Calculated properties

Compound; Symmetry; Case; Theory; Theoretical E_gap [eV]
PbGeSi4N8; I-4; +4.5% shear strain between [100] and [001]; HSE06; 3.25
Ta3Nb3Zn2; R-3; (2,2) superlattice; WC; 0.00